Computed values

| Formula | Space group | System | Theory | Remark | Formation energy at the VBM for charge state +1 [eV] | Formation energy at the VBM for charge state -1 [eV] |
|---|---|---|---|---|---|---|
| BaSb2Se4 | P21/c, #14 | Se-on-Sb antisite defect, 4e site at (0.01, 0.51, 0.36), most favorable growth conditions for the defect | r²SCAN+rVV10 with HSE06 band edges | further charges may be stable | 0.01 | 1.37 |